Computed values

orthorhombic BiSbS3 in No. 62
functional: HSE06+D3
theoretical E_g: 1.61 eV

cubic K4PbPu3O12 in No. 229
functional: HSE
theoretical E_g: 2.00 eV